Simulation summary

TiHg in P4/nmm, tetragonal by r2SCAN -> volume of the unit cell 76.48 Å³, number of atoms in the cell 4, volume per atom 19.12 Å³
Sc2SbS in R-3m, rhombohedral by SevenNet-l3i5 (machine-learned potential) -> cell volume (hexagonal axes, 12 atoms) 258.1 Å³, volume per atom 21.51 Å³
Nb2Ru3In in P4/mmm, tetragonal by PET-MAD-S 1.6 (machine-learned potential) -> cell volume V 97.89 Å³, number of atoms in the cell 6
Fe4As4SbP3 in Cm, monoclinic by PET-OMat-S (machine-learned potential) -> volume of the conventional unit cell 356.7 Å³, number of formula units Z 2
Cu3Fe4V6O24 in P-1, triclinic by r2SCAN+U -> cell volume (Z = 1) 459.2 Å³
CoIrSi4 in R-3m, rhombohedral by PET-OMat-S (machine-learned potential) -> volume of the conventional unit cell (hexagonal axes) 256.6 Å³, number of formula units Z 3, volume per atom 14.26 Å³
WSiB in P63mc by r2SCAN -> cell volume (6 atoms) 72.30 Å³
wurtzite-derived Mg2SbN3 in Cmc21 by r2SCAN+rVV10 -> unit cell volume (24 atoms) 321.8 Å³
AlSeF in C2/m, monoclinic by SevenNet-0+D3(BJ) (machine-learned potential) -> cell volume V (Z = 4) 231.0 Å³
ScMn2Al4 in I4/mmm, tetragonal by MACE-MPA-0 (machine-learned potential) -> conventional cell volume (Z = 2) 211.3 Å³, volume per atom 15.09 Å³
Mg3S2Te in P-3m1, trigonal by r2SCAN -> conventional cell volume 243.4 Å³, number of formula units Z 2
MgZrN2 in R-3m, rhombohedral by PET-OMat-S (machine-learned potential) -> unit cell volume (hexagonal axes) 139.4 Å³, number of atoms in the cell 12
Cs2PbHf2O6 in P21/c, monoclinic by r2SCAN -> unit cell volume 417.8 Å³, number of atoms in the cell 22, volume per atom 18.99 Å³
LiCrF3 in P213 by MACE-MPA-0 (machine-learned potential) -> volume of the unit cell (Z = 4) 233.7 Å³
Hf4N3 in I4/mmm, tetragonal by r2SCAN -> unit cell volume 185.3 Å³, number of formula units Z 2, volume per atom 13.23 Å³
In4PAs3 in Cm by rSCAN -> unit cell volume 443.9 Å³, number of atoms in the cell 16